1. VSe [No. 194]: DFT-r2SCAN per cent change in a-axis length for a unit-cell volume change of 1 per cent 0.37, % change in c per 1% change in cell volume 0.26